Computed values

When RbLiLu2O4 in P-6m2 is calculated with r2SCANh, the total magnetic moment is 0.00 μB/formula unit.
When monoclinic Ag2ScAlO4 in C2/c is calculated with DFT-PBE, the magnetic moment per formula unit is 0.00 μB.